First-principles data

* H4KMgRb [I4mm], under 20 GPa pressure: DFT (PBEsol) low-frequency dielectric constant 6.2
* CoCu4Ti3 [P4mm], applied [110]–[001] shear of +3.6%: DFT (PBEsol) spectral reflectance at 589 nm 62.91 %, optical constant n at 589 nm 2.676, 589 nm extinction coefficient 3.918, optical constant n at 193 nm 1.069, 193 nm extinction coefficient 1.995
* CeLiNi4 [F-43m]: DFT (r2SCAN) lithium electric field gradient (Vzz) 0.00 ×10²¹ V/m², cerium electric field gradient (Vzz) 0.00 ×10²¹ V/m², nickel electric field gradient (Vzz) -4.40 ×10²¹ V/m², Ni quadrupolar asymmetry parameter ηQ 0.00, Ni quadrupolar coupling magnitude 17.2 MHz, max. NQR freq. (Ni) 8.62 MHz
* pyrochlore La2Hf2O7 [Fd-3m], O vacancy, site 48f at 0.42 0.12 0.12: r2SCAN with HSE06 band edges (remark: further charges may be stable) ZPL for capture of a valence-band hole (initial charge state +1) 3.69 eV, lattice relaxation energy for hole capture by the +1 charge state 1.09 eV, average phonon energy ⟨ħω⟩ for hole trapping at a defect of charge +1 49 meV, S (Huang–Rhys, lower bound) for h⁺ capture at q = +1 22.1, classical energy barrier for hole capture by multiphonon emission at charge +1 1.54 eV, free-to-bound emission peak (radiative hole capture, initial q = +1) 2.60 eV
* Fe2GeO5 [Cmcm]: r2SCAN+U formation enthalpy -1.74 eV per atom
* CoCr2Se3S [Cm]: r2SCAN and HSE06 low-frequency dielectric constant 15.9
* BiGaNi2Zr2(101) surface [I-42d], terminated by half a layer of Ni, with ZrBi, Ni and ZrGa beneath, from the bulk band edges: hybrid DFT (HSE06) surface EA 3.70 eV
* Y3Cu6Ga5 [Immm]: DFT (r2SCAN) second-order elastic constant C11 190 GPa, second-order elastic constant C12 91.9 GPa, second-order elastic constant C13 45.7 GPa, second-order elastic constant C22 127 GPa, second-order elastic constant C23 90.6 GPa, second-order elastic constant C33 161 GPa
* RbH(100) (Fm-3m)/CdZnTe2(001) (P-4m2) [zincblende (100)] junction: r2SCAN+rVV10 interface separation energy 0.56 J m-2, smallest cross-interface atomic separation 1.61 angstrom, interface dipole potential step ΔV -2.28 eV
* Gd2O9W2 [Cmcm]: DFT (r2SCAN) average Bader volume of Gd 14.5 Å^3, average Bader volume of W 8.9 Å^3, average Bader volume of O 13.0 Å^3
* silver bismuthate (AgBiO3) [Cmmm]: DFT (r2SCAN) DOS at EF with SOC 0.22 per eV per atom
* C10H14CrN2NaO8 [C2/c]: r2SCAN+rVV10 hull distance 155 meV/atom, cohesive energy (E_coh) 4.78 eV per atom, mass per unit volume 1.95 g/cm³
* Ba2CMo2O5 [P4/mmm]: HSE12s DOS within ~0.2 eV of EF 0.201 states/eV per atom
* CuF2O2Pb2 [I4/mmm]: DFT (r2SCAN) minimum optical phonon frequency ω_min at the Γ point (imaginary modes negative) -43.08 cm^-1
* AgGeInSe4 [I-4]: DFT (r2SCAN) average volume per atom 26.7 Å³ per atom
* Fe4O9Ta2 [Cc]: r2SCAN+U mass per unit volume 7.15 g/cm³, energy relative to the most stable decomposition products 3 meV/atom